DFT results

HSE06 hybrid DFT gives tetragonal Pt10CdSbSi2 (space group I4/mmm) a unit cell volume of 442.4 Å³ and a number of formula units Z of 2.

HSE06 hybrid DFT predicts that rhombohedral Zr2VCr (space group R-3m) (remark: doubtful) has a unit cell volume (hexagonal axes) of 465.6 Å³ and a number of atoms in the cell of 24.

MEAM (force field) predicts that copper (Cu) has a unit cell volume (4 atoms) of 47.18 Å³.

r²SCAN+rVV10 predicts that Bi4GeTe6S (space group P-3m1) has a unit cell volume of 386.4 Å³ and a number of atoms in the cell of 12.

MACE-MPA-0 (machine-learned potential) gives monoclinic Ga5BN3P3 (space group Cm) a unit cell volume of 347.8 Å³ and a number of atoms in the cell of 24.

r2SCAN meta-GGA gives YCuIn (space group P-62m) a unit cell volume of 188.3 Å³, a number of formula units Z of 3 and a volume per atom of 20.92 Å³.

r2SCAN meta-GGA gives tetragonal AgCuCdSiSe4 (space group I-4) a unit cell volume (Z = 2) of 382.9 Å³.

r2SCAN meta-GGA gives tetragonal perovskite SZO a unit cell volume of 278.4 Å³ and a number of formula units Z of 4.

r2SCAN meta-GGA predicts that cubic ScHfRu2 (space group Fm-3m) has a unit cell volume of 264.0 Å³, a number of formula units Z of 4 and a volume per atom of 16.50 Å³.

HSE06+D3 gives orthorhombic CsPbI2Br (space group Pnma) a unit cell volume of 863.8 Å³ and a number of formula units Z of 4.

PET-OMAD-S (machine-learned potential) predicts that rhombohedral Ga8P5N2Sb (space group R3m) has a unit cell volume (hexagonal axes) of 896.2 Å³ and a number of formula units Z of 3.

GGA-PBEsol predicts that orthorhombic FeNiTlTe2 (space group F222) has a unit cell volume (20 atoms) of 446.3 Å³ and a volume per atom of 22.31 Å³.